First-principles data

At the DFT-PBEsol level, NaPt₃B (No. 191) shows a volume of the unit cell (Z = 2) of 145.9 Å³.